First-principles data

A neutral N vacancy in spinel Sn3N4 in Fd-3m (28-atom cell) was studied in HSE (remark: doubtful), where its cell spin magnetic moment equals 0.000 Bohr magnetons and its maximum atom-resolved spin moment equals 0.000 Bohr magnetons. Within LDA, tetragonal TaSi2C3 in I-4m2 is found to have a bulk modulus K of 218 GPa.